Simulation summary

TiHf2GeO8 (#3); SevenNet-0 (machine-learned potential); unit cell volume 153.1 Å³; number of atoms in the cell 12
SrSnTi2O6 (P4/mmm); vdW-DF-C09; cell volume V (Z = 1) 119.3 Å³